Computed values

## Pu3Rb2AsO12 (space group P1)
r²SCAN results
Nv at 300 K: 1.2e+20 per cm³
ΔE to next VB (same spin): 0.17 eV
absolute VBM↑–VBM↓ separation: 0.54 eV

## TaRb2Br6 (space group Fm-3m)
r²SCAN+rVV10 results
Nv at 300 K: 3.4e+20 per cm³
ΔE to next VB (same spin): 2.25 eV
absolute VBM↑–VBM↓ separation: 2.23 eV

## PtMn3O8 (space group R-3m)
r²SCAN+U+rVV10 results
Nv at 300 K: 1.9e+20 per cm³
ΔE to next VB (same spin): 0.10 eV
absolute VBM↑–VBM↓ separation: 0.29 eV

## Na2FeSnF6 (space group P1)
r²SCAN+U results
Nv at 300 K: 1.3e+21 per cm³
ΔE to next VB (same spin): 1.00 eV
absolute VBM↑–VBM↓ separation: 0.60 eV

## Np2BrF6 (space group C2/m)
r²SCAN results
Nv at 300 K: 1e+21 per cm³
ΔE to next VB (same spin): 0.26 eV
absolute VBM↑–VBM↓ separation: 1.60 eV

## Mn2TeO6 (space group Pbcm)
r²SCAN+U results
Nv at 300 K: 1.2e+20 per cm³
ΔE to next VB (same spin): 0.00 eV
absolute VBM↑–VBM↓ separation: 1.12 eV

## GdNa3I6 (space group C2)
r²SCAN+rVV10 results
Nv at 300 K: 4.8e+19 per cm³
ΔE to next VB (same spin): 0.00 eV
absolute VBM↑–VBM↓ separation: 0.08 eV

## FeAs4F18 (space group P21/c)
r²SCAN+U+rVV10 results
Nv at 300 K: 2.7e+21 per cm³
ΔE to next VB (same spin): 0.00 eV
absolute VBM↑–VBM↓ separation: 1.85 eV

## Sr3MgCoO6 (space group C2/c)
r²SCAN+U results
Nv at 300 K: 1.7e+20 per cm³
ΔE to next VB (same spin): 0.00 eV
absolute VBM↑–VBM↓ separation: 0.13 eV

## AlMnTlF6 (space group P312)
r²SCAN+U results
Nv at 300 K: 5.8e+20 per cm³
ΔE to next VB (same spin): 0.00 eV
absolute VBM↑–VBM↓ separation: 1.21 eV

## Np3Tl3NaS8 (space group R-3m)
r²SCAN+rVV10 results
Nv at 300 K: 3.9e+19 per cm³
ΔE to next VB (same spin): 0.06 eV
absolute VBM↑–VBM↓ separation: 0.00 eV

## TiScLa2O6 (space group P21/c)
r²SCAN+U results
Nv at 300 K: 9.4e+20 per cm³
ΔE to next VB (same spin): 0.00 eV